Calculated properties

yttrium copper silicide (YCuSi2) (space group Cmcm, no. 63), start: PBEsol; G₀W₀@PBEsol; electron lifetime at 2 eV (G0W0 on PBEsol): 12.8 fs; PBEsol+G₀W₀ inelastic mean free path (IMFP) of 2 eV electrons: 7.2 nm; hole lifetime at 2 eV (G0W0 on PBEsol): 14.5 fs; hole λ_inel (2 eV, G₀W₀ on PBEsol): 7.11 nm; PBEsol+G₀W₀ inelastic mean free path (IMFP) of 5 eV electrons: 1.2 nm